| formula | space group | theory | result |
|---|---|---|---|
| Ti$_4$Cu$_5$Ag | Cmmm, No. 65 | r²SCAN | cell volume (20 atoms) 285.9 Å³ |
| LiSrSb | Pnma | GGA-PBE | unit cell volume (Z = 4) 332.0 Å³ |
| TaWMo$_2$ | Imm2, No. 44 | SevenNet-l3i5 (machine-learned potential) | volume of the conventional unit cell (8 atoms) 131.2 Å³ |
| D019 yttrium trialuminide | - | r²SCAN | volume of the unit cell 157.1 Å³; number of formula units Z 2 |
| Y$_3$Ag$_2$Al | P$\bar{3}$m1, No. 164 | r²SCAN | unit cell volume (Z = 1) 143.1 Å³; volume per atom 23.86 Å³ |
| Ca$_2$Bi$_4$Sb | I4/mmm, No. 139 | r2SCAN+rVV10 | unit cell volume 444.5 Å³; number of formula units Z 2; volume per atom 31.75 Å³ |
| Ta$_2$MoC$_2$ | Immm, No. 71 | r²SCAN | unit cell volume (Z = 2) 123.6 Å³ |
| SmGaTe2 | R-3m | r2SCAN+rVV10 | unit cell volume (hexagonal axes, 12 atoms) 378.1 Å³ |
| GaAsO$_3$ | R3m, No. 160 | LDA | unit-cell volume (hexagonal axes, 15 atoms) 179.2 Å³; volume per atom 11.94 Å³ |
| Rb$_2$CaSiO$_4$ | Pmn2$_1$, No. 31 | GGA-PBEsol | cell volume V (32 atoms) 550.1 Å³; volume per atom 17.19 Å³ |
| Na$_5$H$_7$Se$_4$O$_{18}$ | P$\bar{1}$, No. 2 | GGA-PBEsol | volume of the conventional unit cell 404.5 Å³; number of formula units Z 1 |
| FeCo$_6$ | Cmcm, No. 63 | SevenNet-l3i5 (machine-learned potential) | volume of the conventional unit cell (28 atoms) 320.6 Å³ |
| Ta2O3(TeO3)2 | P21/c | r²SCAN | unit cell volume (Z = 4) 776.9 Å³ |
| Lu$_2$SnTe$_4$ | C2/m, No. 12 | r2SCAN+rVV10 | unit cell volume (14 atoms) 472.2 Å³; volume per atom 33.73 Å³ |
| Hf$_4$InSnC$_2$ | P$\bar{6}$m2, No. 187 | r²SCAN | unit cell volume (8 atoms) 139.6 Å³; volume per atom 17.45 Å³ |
| CdSn$_2$Se$_3$ | I4/mmm, No. 139 | MACE-MPA-0 (machine-learned potential) | cell volume (Z = 2) 316.5 Å³ |
| Ba$_2$MgSeO$_6$ | Fm$\bar{3}$m, No. 225 | LDA | cell volume V 487.7 Å³; number of atoms in the cell 40; volume per atom 12.19 Å³ |
| GdCoC$_2$ | Amm2, No. 38 | r2SCAN+rVV10 | unit cell volume 96.96 Å³; number of formula units Z 2 |
| In$_2$PBi | P3m1, No. 156 | LDA | unit cell volume 243.0 Å³; number of formula units Z 2; volume per atom 30.37 Å³ |
| Ta5CN4 | R-3m | MACE-MPA-0 (machine-learned potential) | cell volume V (hexagonal axes, Z = 3) 331.4 Å³ |
| LaC3O6H3 | R3m | GGA-PBEsol | cell volume (hexagonal axes) 409.3 Å³; number of formula units Z 3 |
| bismuth tantalate (BiTaO$_4$) | C2, No. 5 | GGA-PBEsol | volume of the unit cell (Z = 2) 183.9 Å³ |
| SrPb$_2$ | P$\bar{3}$m1, No. 164 | r²SCAN | volume of the conventional unit cell (Z = 1) 105.2 Å³ |
| rhombohedral silver tantalate | R3c, No. 161 | GGA-PBEsol | unit cell volume (hexagonal axes, 30 atoms) 358.8 Å³ |
| NbNi3Al4 | Pm | MACE-MPA-0 (machine-learned potential) | cell volume V (8 atoms) 108.5 Å³; volume per atom 13.57 Å³ |
| claudetite II (diarsenic trioxide) | - | r2SCAN+U | unit-cell volume (Z = 4) 326.0 Å³ |
| W3SSe5 | Cm | rev-vdW-DF2 | unit-cell volume 364.3 Å³; number of formula units Z 2; volume per atom 20.24 Å³ |
| MoAs$_2$O$_7$ | P2$_1$/c, No. 14 | r²SCAN | volume of the unit cell (Z = 4) 583.6 Å³ |
| Ta$_2$AuAl | P4/mmm, No. 123 | MACE-MPA-0 (machine-learned potential) | unit cell volume 67.91 Å³; number of atoms in the cell 4; volume per atom 16.98 Å³ |
| K$_3$BiSbCl$_9$ | P3m1, No. 156 | PET-MAD-S 1.6 (machine-learned potential) | unit-cell volume 457.6 Å³; number of formula units Z 1; volume per atom 32.69 Å³ |
| Cr$_3$NbO$_8$ | P2, No. 3 | r2SCAN+U | unit cell volume (Z = 1) 120.6 Å³ |
| strontium tetrafluoroborate (Sr(BF$_4$)$_2$) | P$\bar{3}$m1, No. 164 | r2SCAN+rVV10 | conventional cell volume 137.1 Å³; number of formula units Z 1 |